Calculated properties

r²SCAN+rVV10 gives NaMgBi2 [I4/mmm] a volume of 30 A^3/atom.

DFT (r2SCAN) predicts that Zr4AuZn [P4/mmm] has an EFG tensor eigenvalue Vzz for Zn of -1.19 ×10²¹ V/m², a Zn quadrupolar asymmetry parameter ηQ of 0.00, a magnitude of e²qQ/h at the Zn site of 3.51 MHz and a frequency of the uppermost Zn NQR line of 1.05 MHz.

DFT (r2SCAN) gives Ti2PtCu2AuZn2 [P-4m2] an EFG tensor eigenvalue Vzz for Ti of -1.14 ×10²¹ V/m², a Ti quadrupolar asymmetry parameter ηQ of 0.58, a magnitude of e²qQ/h at the Ti site of 6.81 MHz, a frequency of the uppermost Ti NQR line of 1.41 MHz, an EFG tensor eigenvalue Vzz for Zn of -0.91 ×10²¹ V/m² and a Zn quadrupolar asymmetry parameter ηQ of 0.39.

hybrid DFT (HSE06) gives the Cu interstitial adjacent to substitutional Sn on the Hf site in monoclinic hafnium oxide a pair binding energy for Sn_{Hf}^× + Cu_{i}^••• ⇌ (Sn_{Hf}–Cu_{i})^••• (> 0 is attractive) of 0.14 eV, a pair binding energy for Sn_{Hf}^× + Cu_{i}^•• ⇌ (Sn_{Hf}–Cu_{i})^•• (> 0 is attractive) of 0.10 eV, a pair binding energy for Sn_{Hf}^× + Cu_{i}^• ⇌ (Sn_{Hf}–Cu_{i})^• (> 0 is attractive) of 0.09 eV and a pair binding energy for Sn_{Hf}′′ + Cu_{i}^• ⇌ (Sn_{Hf}–Cu_{i})′ (> 0 is attractive) of 0.91 eV.

r²SCAN with HSE06 band edges predicts that TiIr3 on AlGaN2(000-1) (remark: this method failed its lab check) has an electron injection barrier of 1.97 eV and a hole injection barrier of 2.21 eV.

DFT (r2SCAN) gives La3NS3 [Pnma] a relative change in cell parameter a (%) for a relative volume change of 1% of 0.66, an axial strain εb (%) at a volume strain of 1% of -0.02 and a percent c-axis strain at 1% volumetric strain of 0.36.

r²SCAN+rVV10 gives melt-quenched amorphous SiBAlLiOx (Si:B:Al:Li = 56:25:10:9) (remark: a learned potential made the glass) an average Al Born effective charge Z* of 2.64 e, an average B Born effective charge Z* of 2.20 e, an average Li Born effective charge Z* of 1.09 e, an average O Born effective charge Z* of -1.58 e and an average Si Born effective charge Z* of 3.17 e.

r²SCAN+rVV10 gives Rb2CaPaSe4 [P2/m] an electron band mass of 6.70 m₀.

hybrid DFT (HSE06) gives a (100)-oriented surface of WPtNi2 [I-4m2] (5.5 Å film) an average DOS within approximately ±0.2 eV of the Fermi level of 0.626 states/eV per atom.

hybrid DFT (HSE06) gives TaRhNiLi [I-4m2] a lowest zone-centre optic mode frequency (negative when imaginary) of 167.9 1/cm.

HSE06 + SOC gives hole transport in orthorhombic zinc silicon nitride a Seebeck coefficient S at T = 900 K and doping concentration 1e+18 cm⁻³ of 815 uV/K, a Seebeck coefficient S at T = 900 K and doping concentration 1e+19 cm⁻³ of 617 uV/K, a Seebeck coefficient S at T = 900 K and doping concentration 1e+20 cm⁻³ of 419 uV/K and a Seebeck coefficient S at T = 900 K and doping concentration 1e+21 cm⁻³ of 224 uV/K.

DFT (r2SCAN) predicts that alpha-cesium lead chloride has a magnetic moment of 0.0 Bohr magnetons per atom.

HSE06+D3 predicts that C4H4N2O3 [P-1] has a distance from nitrogen to the furthest atom in its first coordination sphere of 1.032 Å.

DFT (r2SCAN) predicts that SrPd4Sn6 [I-42m] has an Im ε_inter at ħω = 3 eV of 11 and an Im ε_inter at ħω = 5 eV of 6.1.

DFT (r2SCAN) predicts that ScPd6Ga [Cmmm] has an Im ε_inter at ħω = 0.5 eV of 49, an Im ε_inter at ħω = 0.75 eV of 38, an Im ε_inter at ħω = 1 eV of 32, an Im ε_inter at ħω = 1.25 eV of 34, an Im ε_inter at ħω = 1.5 eV of 29 and an Im ε_inter at ħω = 2 eV of 25.

r²SCAN+U gives YNi2SbO6 [R3] an rms thermal displacement of Y atoms parallel to c at 298 K of 0.068 Å, a 298 K rms displacement ⟨u_⊥c²⟩^(1/2) of yttrium atoms of 0.067 Å, an rms thermal displacement of Ni atoms parallel to c at 298 K of 0.070 Å, a 298 K rms displacement ⟨u_⊥c²⟩^(1/2) of nickel atoms of 0.066 Å, an rms thermal displacement of Sb atoms parallel to c at 298 K of 0.055 Å and a 298 K rms displacement ⟨u_⊥c²⟩^(1/2) of antimony atoms of 0.053 Å.

DFT (r2SCAN) gives Hf2CuBi [P2_1/m] a Fermi-level DOS including spin-orbit effects of 0.61 per eV per atom.

DFT (r2SCAN) predicts that La3Y2Mg3 [Immm] has a d ln μ/d ln V of the magnetic moment μ of 8.40 and a hydrostatic bulk modulus of 34.3 GPa.

r²SCAN+rVV10 predicts that CsTlSe4 [Cm] has an E_f of -0.5 eV/atom.

DFT-PBEsol gives a (10-10)-oriented surface of Al2C [P6_3/mmc] (13.5 Å film) an average DOS within approximately ±0.2 eV of the Fermi level of 0.073 states/eV per atom.

DFT (r2SCAN) gives CaAu5Al2 [Immm] a reflectance at 450 nm of 71 %, a reflectance at 550 nm of 76 %, a reflectance at 633 nm of 75 % and a reflectance at 650 nm of 75 %.

r²SCAN shifted to the HSE06 gap predicts that SrBe2As2 [P-3m1] has a n⊥c (λ = 589 nm) of 3.36 and a refractive index along the c axis at 589 nm of 3.90.

r²SCAN+U+rVV10 predicts that the (0001) surface of CoBr2 [P-3m1] (ending in Br over Co, from the bulk band edges) has a surface ionization potential (IP) of 7.1 eV.

DFT (r2SCAN) gives Ca4Mg3Ir2 [C2/m] a ρλ along the worst axis of 32.9 ×10⁻¹⁶ Ω m².

r²SCAN with HSE06 band edges predicts that an O self-interstitial in thortveitite-type zinc pyrophosphate (remark: further charges may be stable) has a ZPL of the conduction-band-to-defect transition (initial charge state -1) of 3.64 eV, a relaxation energy for electron capture in charge state -1 of 1.68 eV, an average phonon energy ⟨ħω⟩ for electron trapping at a defect of charge -1 of 76 meV, a classical energy barrier to non-radiative electron capture by the defect in charge state -1 of 0.57 eV, a luminescence peak if a centre of charge -1 captures an electron radiatively of 1.95 eV and an emission FWHM at 300 K for electron capture in charge state -1 of 0.89 eV.

r²SCAN+rVV10 predicts that MgHgSe2 [P2_1/m] has an average on-site force constant of Mg of 63 N/m, an average on-site force constant of Hg of 97 N/m and an average on-site force constant of Se of 106 N/m.

DFT (r2SCAN) gives Ti2FeGa3 [P63/mmc] an EFG tensor eigenvalue Vzz for Ti of -0.20 ×10²¹ V/m², a Ti quadrupolar asymmetry parameter ηQ of 0.77, a magnitude of e²qQ/h at the Ti site of 1.17 MHz, a frequency of the uppermost Ti NQR line of 0.235 MHz, an EFG tensor eigenvalue Vzz for Fe of -1.01 ×10²¹ V/m² and a Fe quadrupolar asymmetry parameter ηQ of 0.49.

G₀W₀@PBEsol predicts that Sc6Co2In [Immm] has a PBEsol+G0W0 quasiparticle lifetime of electrons 2 eV above the Fermi level of 3.3 fs, a PBEsol+G₀W₀ inelastic mean free path (IMFP) of 2 eV electrons of 0.4 nm, a PBEsol+G₀W₀ inelastic mean free path (IMFP) of 5 eV electrons of 0.2 nm, a hole lifetime at 2 eV (G0W0 on PBEsol) of 2.9 fs and a hole IMFP at 2 eV from PBEsol-based G0W0 of 0.3 nm.

DSH predicts that a neutral vacant Ca site in Ba2SrCaO4 [P2/m] (32-atom cell) has a calculated maximum bandgap in the neighbourhood of the Fermi energy of 2.419 eV, a calculated gap between the highest occupied and lowest unoccupied levels of 0.577 eV, a total spin magnetic moment of the cell of 2 Bohr magnetons and a maximum spin magnetic moment on a single atom of 0.509 Bohr magnetons.

DFT (r2SCAN) predicts that CuInSn [F-43m] (+2% uniaxial strain along [100]) has an average DOS within approximately ±0.2 eV of the Fermi level of 0.342 states/eV per atom and an average vF of 11.78 10⁵ m/s.

DFT (r2SCAN) gives TiAl3-type VPt3 (at 300 K) (remark: metallic, and in good metals electrons carry most of the heat; the lattice part leaves out scattering by electrons, so may be too high) a lattice heat conductivity of 6.1 W m-1 K-1, a κL (isotopically pure) of 6.1 W m-1 K-1, a lattice thermal conductivity of a polycrystal with 100 nm grains of 4.7 W m-1 K-1, a lattice thermal diffusivity of 2.3 mm²/s, a constant-volume heat capacity of 2.70 MJ/(m³ K) and a heat-capacity-weighted anharmonic phonon linewidth as a percentage of frequency of 1.2.

hybrid DFT (HSE06) gives RaUAs2 [R-3m] a calculated Eg (direct) of 0.63 eV.